Simulation summary

tetragonal Mg2RuO4 [P4122] was studied in r²SCAN, where its dNN(Mg–O) equals 1.96 Å and its dNN(Ru–O) equals 1.98 Å.

Within r²SCAN, orthorhombic LaPd2Au10 [Fmmm] is found to have a dNN(Pd–Au) of 2.71 Å, an Au–Au nearest-neighbor distance of 2.78 Å and a dNN(La–Au) of 3.20 Å.